compound & space group & system & theory & remark & result \\
\hline
defect chalcopyrite HgAl2Se4 & I-4 & - & DFT-r2SCAN & - & maximum Pockels coefficient r$_{max}$ 6.26 pm/V; maximum n³r 99.9 pm/V; maximum electro-optic figure of merit n³r/ε (ε along the field) 9.20 pm/V \\
monoclinic C4H12AuN2O6 & C2/c & - & rVV10 & - & ρ 2.915 g/cm^3; average nearest-neighbour interatomic distance 1.144 Å; unit-cell parameter a 14.54 Å; lattice parameter b 5.604 Å; cell length c 11.78 Å; lattice angle β of the conventional cell 115.2 degrees \\
CsHS & I4/m, No. 87 & - & r2SCAN+rVV10 & - & Cs RMS displacement per axis at 0 K 0.050 Å; H RMS displacement per axis at 0 K 0.163 Å; S RMS displacement per axis at 0 K 0.069 Å \\
Ba$_{3}$Fe$_{2}$IrO$_{9}$ & P$\bar{3}$m1, No. 164 & - & r2SCAN+U & - & 2p orbital population per O atom (occupied states) 5.1; centroid of the occupied O 2p PDOS (E$_{VBM}$ = 0) -2.48 eV \\
Ga$_{2}$In$_{2}$PSb$_{3}$ & Cm, No. 8 & under 3 GPa & DFT-r2SCAN & - & minimum optical phonon frequency ω$_{min}$ at the Γ point (imaginary modes negative) 36.16 cm⁻¹ \\
P$_{3}$ScZn$_{3}$ & P6$_{3}$/mmc, No. 194 & electrons & r2SCAN + spin-orbit coupling & The undoped crystal's own electrons and holes change the coefficient by 10 μV/K or more up to 10¹⁸ per cm³ at 300 K, up to 10¹⁹ at 600 K and up to 10²⁰ at 900 K, and the second set's often at heavier doping and lower temperature too. Those values, of which some even have their sign reversed, hang on the gap, and on giving electrons and holes the same relaxation time. r2SCAN usually makes a gap too narrow & thermoelectric power at 900 K and a carrier density of 1e+20 cm⁻³ -262 uV/K; thermoelectric power at 900 K and a carrier density of 1e+21 cm⁻³ -148 uV/K \\
Cd2TeS & P-4m2 & holes & HSE06 + spin-orbit coupling & - & thermoelectric power at room temperature and a carrier density of 1e+18 cm⁻³ 372 uV/K; thermoelectric power at room temperature and a carrier density of 1e+19 cm⁻³ 193 uV/K; thermoelectric power at room temperature and a carrier density of 1e+20 cm⁻³ 92 uV/K; thermoelectric power at room temperature and a carrier density of 1e+21 cm⁻³ 56 uV/K \\
AsCoTi$_{2}$ & P2$_{1}$/m, No. 11 & - & DFT-r2SCAN & - & NN Co–As separation 2.37 Å; NN Ti–Co separation 2.44 Å \\